Calculated properties

cubic Cs2NiF6 (space group #225), positive charge carriers (holes) by r2SCAN+U with spin–orbit coupling (remark: The holes are so heavy that they may hop rather than move in bands, which the calculation assumes) => (PF/τ)_max (300 K) 11 ×10¹⁰ W/(m K² s), (PF/τ)_max (600 K) 12 ×10¹⁰ W/(m K² s), (PF/τ)_max (900 K) 12 ×10¹⁰ W/(m K² s)